First-principles data

Compound, Symmetry, Case, Theory, Remark, Result
NdRu2Si2, I4/mmm, -, DFT-r2SCAN, -, small-sphere absorption in water over the 400–700 nm range 18 μm²/μm³; small-sphere absorption in water over the 700–1350 nm range 8.3 μm²/μm³
Mg2InSbTe2, R3m, -, r2SCAN+rVV10, -, crystal density 4.66 g/cm3; E_compound − E_competing phases 93 meV per atom; cohesive energy per atom 3.01 eV per atom
VSnO2(11-20) surface, R-3m, 4.6 Å thick, DFT-HSE06, -, magnetic moment per atom 0.45 Bohr magnetons per atom
LaYSiSe, R3m, -, PET-MAD-S 1.6 (machine-learned potential), -, single-crystal elastic constant C44 45.64 GPa; Voigt-Reuss-Hill Poisson ratio ν_VRH 0.275; polycrystalline longitudinal sound velocity 4.447 km s⁻¹; polycrystalline transverse sound velocity 2.479 km s⁻¹; Debye temperature from elastic constants 272.3 K
Cs4IrO4, C2/m, -, PBEsol+SOC, -, magnetic moment per atom 0.29 Bohr magnetons per atom
anatase (titanium(IV) oxide), -, -, DFT-r2SCAN, -, "3d-projected electron count per Ti site in the occupied bands 1.9; titanium 3d band centre (filled states only, valence band top at zero) -3.28 eV; 2p-projected electron count per O site in the occupied bands 4.9; oxygen 2p band centre (filled states only, valence band top at zero) -2.36 eV"
irarsite (IrAsS), P2_13, temperature: 300, Boltzmann equation in the hybrid HSE06, -, "directionally averaged HSE06 κL at 300 K 46.3 W/mK; HSE06 Boltzmann-transport lattice thermal conductivity κl along the poorest-conducting direction at 300 K 46.35 W/mK; max-to-min anisotropy ratio of the phonon thermal conductivity at 300 K from HSE06 BTE calculations 1.00; average fractional linewidth Γ/ω at T = 300 K from the HSE06 phonon BTE 0.16 %; relative coherence contribution to the lattice thermal conductivity at 300 K (BTE, HSE06) 0.13 %"
Cs2PuO4, I4/mmm, -, DFT-r2SCAN, -, density of states effective mass for electrons 11 m_e; Nc at 300 K 8.8e+20 cm^-3; CB1–CB2 separation within the CBM spin channel 0.00 eV; hole effective mass mh* 15 m_e; hole DOS effective mass 14 m_e; valence-band effective DOS at 300 K 1.4e+21 cm^-3
"Ge/AlP1−xSbx (x = 0.25), coherently strained to (110)-oriented GaAs", -, -, HSE06 with spin–orbit coupling, -, valence-band offset (Ge minus AlP0.75Sb0.25) 1.045 eV; calculated bandgap of Ge 0.711 eV; calculated bandgap of AlP0.75Sb0.25 1.540 eV
Ca5TeSe4, I4/m, at 300 K, r2SCAN+rVV10, -, lattice contribution to the thermal conductivity along a within one grain of size 100 nm 4.5 W/mK; lattice thermal conductivity along the b axis within a single 100 nm grain 4.5 W/mK; lattice thermal conductivity along the c axis within a single 100 nm grain 5.7 W/mK
tetragonal lanthanum oxide fluoride, P4/nmm, native lanthanum interstitial (La_i), DFT-HSE06, -, (3+/2+) charge transition level above the VBM 3.55 eV; (3+/2+) charge transition level below the CBM 2.81 eV
La2RuRh3P4, P-4m2, -, DFT-r2SCAN, -, elastic constant C11 274 GPa; elastic constant C12 113 GPa; elastic constant C13 107 GPa; elastic constant C33 251 GPa; elastic constant C44 91.5 GPa; elastic constant C66 82.6 GPa
Ti2MnIr2ZnAl2, P-4m2, -, DFT-r2SCAN, "metallic, and in good metals electrons carry most of the heat", Pugh's ductility index (B/G) 1.88; longitudinal sound velocity vL 5.94 km s⁻¹; shear wave velocity 3.31 km s⁻¹; average elastic wave velocity vm 3.69 km s⁻¹; Debye temp. 457 K; minimum lattice thermal conductivity 1.2 W/mK
CdHgZn4Se6, P3m1, -, TPSS, -, calculated minimum direct energy gap 0.403 eV
Mg2Ga2Se5, P-3m1, -, PBEsol+D3(BJ), -, calculated minimum direct energy gap 0.440 eV
Tb3WB7, Cmcm, -, DFT-r2SCAN, -, unscreened free-electron (Drude) plasma energy 1.58 eV; lowest principal unscreened plasma frequency 1.43 eV; ħω of the lowest plasmon 18.88 eV; solar-weighted absorptance of an optically thick sample 54 %; luminous transmittance T_lum for a 10 nm thin film 31 %; hyperbolic bandwidth 0.00 eV